Within r2SCAN+rVV10 with HSE06 band edges, Fm-3m CaSe(100) on R-3m CuCrO2(1-102) is found to have a valence offset (film less substrate) of 0.287 eV and a conduction offset (film less substrate) of -0.127 eV.
Fd-3m Si(111) on Pmn21 Cu2MgSiSe4(010) was studied in r2SCAN+rVV10 with HSE06 band edges, where its valence offset (film less substrate) equals 0.883 eV and its conduction offset (film less substrate) equals -0.118 eV.
Within r2SCAN+rVV10 with HSE06 band edges, CaSO₄(100) deposited on BiPO₄(0001), coincidence cell 3 is found to have a valence offset (film less substrate) of -0.189 eV and a conduction offset (film less substrate) of 2.94 eV.
I4/mcm KInTe2(100) on P-3m1 Ge2Sb2Te5(0001) was studied in r2SCAN+rVV10 with HSE06 band edges, where its valence offset (film less substrate) equals -1.03 eV and its conduction offset (film less substrate) equals 0.25 eV.
La₂SiO₅(010) deposited on NbFeSb(110) was studied in r2SCAN+rVV10 with HSE06 band edges, where its valence offset (film less substrate) equals -3.45 eV and its conduction offset (film less substrate) equals 1.53 eV.
K₃As(0001) deposited on CuGaSe₂(103), coincidence cell 2 was studied in r2SCAN+rVV10 with HSE06 band edges, where its valence offset (film less substrate) equals 0.688 eV and its conduction offset (film less substrate) equals 0.0531 eV.
Within r2SCAN+rVV10 with HSE06 band edges, RbDyS₂(0001) deposited on rhombohedral Al₂O₃(0001) (remark: 4f levels left out) is found to have a valence offset (film less substrate) of 2.58 eV and a conduction offset (film less substrate) of -2.48 eV.
Cmce BaB2Se6(001) on P63/mmc MoTe2(0001) was studied in r2SCAN+rVV10 with HSE06 band edges, where its valence offset (film less substrate) equals -0.923 eV and its conduction offset (film less substrate) equals 0.459 eV.
Within r2SCAN+rVV10 with HSE06 band edges, Pbcn MgTe2O5(010) on P42/mnm SnO2(101) is found to have a valence offset (film less substrate) of 1.80 eV and a conduction offset (film less substrate) of 2.22 eV.
P63/mmc Al5C3N(0001) on R-3m KNdTe2(0001) was studied in r2SCAN+rVV10 with HSE06 band edges (remark: 4f levels left out), where its valence offset (film less substrate) equals -2.37 eV and its conduction offset (film less substrate) equals -1.65 eV.
CaAgAs(101̄0) deposited on BaSnO₃(100) was studied in r2SCAN+rVV10 with HSE06 band edges, where its valence offset (film less substrate) equals 3.25 eV.
Within r2SCAN+rVV10 with HSE06 band edges, P21/c NdSe2(100) on Fd-3m Ge(100) (remark: 4f levels left out) is found to have a valence offset (film less substrate) of -0.697 eV and a conduction offset (film less substrate) of -0.924 eV.
Within r2SCAN+rVV10 with HSE06 band edges, MoSe₂(0001) deposited on SnO₂(101) is found to have a valence offset (film less substrate) of 2.73 eV and a conduction offset (film less substrate) of 1.28 eV.
AlSb(110) deposited on TiO₂(110) [P4₂/mnm] was studied in r2SCAN+rVV10 with HSE06 band edges, where its valence offset (film less substrate) equals 2.53 eV and its conduction offset (film less substrate) equals 0.71 eV.
Within r2SCAN+rVV10 with HSE06 band edges, hexagonal MoTe₂(0001) deposited on MgO(100) is found to have a valence offset (film less substrate) of 1.22 eV and a conduction offset (film less substrate) of -4.26 eV.
AlSb(110) deposited on RbLaS₂(101̄4), coincidence cell 2 was studied in r2SCAN+rVV10 with HSE06 band edges, where its valence offset (film less substrate) equals 1.73 eV and its conduction offset (film less substrate) equals -0.145 eV.